DFT results

WNi2 (space group Immm) by GAM => cell volume V (Z = 2) 74.06 Å³
Nb$_5$Ru (space group Cmmm, orthorhombic) by r2SCAN => unit cell volume (Z = 2) 205.3 Å³